Computed values

formula, symmetry, theory, result, measured
Tc2AlSi2, "I4/mmm, No. 139", r2SCAN, density 7.02 g/cm^3; energy above the convex hull of competing phases -1 meV per atom; energy of cohesion 5.71 eV per atom; electronic density of states at the Fermi level N(EF) 0.69 per eV per atom, -
YMgNi, "Cmcm, No. 63", r2SCAN, density 4.48 g/cm^3; energy above the convex hull of competing phases -12 meV per atom; energy of cohesion 3.78 eV per atom; electronic density of states at the Fermi level N(EF) 0.63 per eV per atom, -
Cs2KSbBr6, "Fm-3m, No. 225", r2SCAN+rVV10, density 3.80 g/cm^3; energy above the convex hull of competing phases 44 meV per atom; energy of cohesion 2.92 eV per atom, -
CoFeMoO6, "P-42_1m, No. 113", r2SCAN+rVV10, density 5.74 g/cm^3; energy above the convex hull of competing phases 47 meV per atom; energy of cohesion 5.42 eV per atom, -
NaLi3F4, "I4/mmm, No. 139", r2SCAN+U, density 2.70 g/cm^3, -
La3CuMn4O12, "R32, No. 155", r2SCAN+U, density 6.53 g/cm^3; energy above the convex hull of competing phases 48 meV per atom; electronic density of states at the Fermi level N(EF) 0.25 per eV per atom, -
Ba2MnSiN5, "Cc, No. 9", r2SCAN, density 5.17 g/cm^3; energy of cohesion 4.73 eV per atom, -
NiGeSe, "P2_13, No. 198", r2SCAN, density 7.15 g/cm^3; energy of cohesion 3.98 eV per atom; electronic density of states at the Fermi level N(EF) 0.12 per eV per atom, -
RbPO3, "Cmc2_1, No. 36", PBE, density 2.90 g/cm^3; energy above the convex hull of competing phases 10 meV per atom; energy of cohesion 4.97 eV per atom, -
SmNi2Zn, "R-3m, No. 166", PBE, density 8.68 g/cm^3; electronic density of states at the Fermi level N(EF) 0.58 per eV per atom, -
VTcI6, "Pmn2_1, No. 31", r2SCAN+rVV10, density 5.40 g/cm^3; energy above the convex hull of competing phases -36 meV per atom; energy of cohesion 3.03 eV per atom, -
Li3NbO4, "Pmn2_1, No. 31", PBEsol, density 3.32 g/cm^3, -
SrRhP, "P6_3/mmc, No. 194", r2SCAN+rVV10, density 5.78 g/cm^3; energy above the convex hull of competing phases 119 meV per atom; energy of cohesion 4.80 eV per atom; electronic density of states at the Fermi level N(EF) 0.94 per eV per atom, -
trigonal kalsilite (KAlSiO4), -, r2SCAN+rVV10, density 2.65 g/cm^3; energy above the convex hull of competing phases -52 meV per atom; energy of cohesion 6.04 eV per atom, KAlSiO4 (phase not stated): density = 2.5 g/cm³
CoFeO3, "R3c, No. 161", r2SCAN, density 5.88 g/cm^3; energy above the convex hull of competing phases 53 meV per atom; energy of cohesion 5.04 eV per atom, -
Zr4OCl4, "R-3m, No. 166", r2SCAN+D4, density 4.53 g/cm^3; energy above the convex hull of competing phases 1 meV per atom; electronic density of states at the Fermi level N(EF) 0.25 per eV per atom, -
RaPaO2N, "P4/mbm, No. 127", r2SCAN, density 9.45 g/cm^3; energy of cohesion 6.58 eV per atom, -
PtSeS, "P3m1, No. 156", r2SCAN+rVV10, density 8.55 g/cm^3; energy above the convex hull of competing phases 11 meV per atom; energy of cohesion 4.37 eV per atom, -
CaY2Te3, "P-3m1, No. 164", r2SCAN+rVV10, density 5.58 g/cm^3; energy above the convex hull of competing phases 19 meV per atom; energy of cohesion 4.74 eV per atom; electronic density of states at the Fermi level N(EF) 0.38 per eV per atom, -
Rb2ZnTiO4, Cmc21, r2SCAN, density 3.99 g/cm^3; energy of cohesion 4.73 eV per atom, -
Na2MnI2Br2, "Cmmm, No. 65", r2SCAN+U, density 3.86 g/cm^3; energy above the convex hull of competing phases 8 meV per atom, -
Pb2(BF4)IF2, "Cmm2, No. 35", optB86b-vdW, density 5.97 g/cm^3; energy above the convex hull of competing phases 31 meV per atom, -
(SF3)(BF4), "R3m, No. 160", PBE+D3, density 2.12 g/cm^3, -
Li5I2Br3, "Cmc2_1, No. 36", r2SCAN+D4, density 3.17 g/cm^3; energy above the convex hull of competing phases 7 meV per atom, -
BaCI, P21/c, rev-vdW-DF2, density 4.25 g/cm^3; energy above the convex hull of competing phases 128 meV per atom, -
TiAlSi2, "I4/mmm, No. 139", PBE, density 3.78 g/cm^3; energy above the convex hull of competing phases 172 meV per atom; energy of cohesion 4.71 eV per atom; electronic density of states at the Fermi level N(EF) 0.40 per eV per atom, -
MnSnF4, "Fdd2, No. 43", r2SCAN+U+rVV10, density 4.94 g/cm^3; energy above the convex hull of competing phases 41 meV per atom, -
Si2O3BrCl, "P1, No. 1", rev-vdW-DF2, density 2.26 g/cm^3, -
CaAg3Si2, "P6/mmm, No. 191", r2SCAN, density 6.04 g/cm^3; energy above the convex hull of competing phases 253 meV per atom; energy of cohesion 3.34 eV per atom; electronic density of states at the Fermi level N(EF) 0.44 per eV per atom, -
CrF4, "C2, No. 5", r2SCAN+U, density 2.13 g/cm^3; energy above the convex hull of competing phases 94 meV per atom, CrF4 (amorphous): density = 2.89 g/cm³
GdBi2O4F, "R-3m, No. 166", r2SCAN, density 8.95 g/cm^3; energy above the convex hull of competing phases 9 meV per atom; energy of cohesion 4.94 eV per atom, -
K2Nb2O5S, "P4mm, No. 99", r2SCAN+rVV10, density 3.95 g/cm^3; energy above the convex hull of competing phases 67 meV per atom; energy of cohesion 5.78 eV per atom, -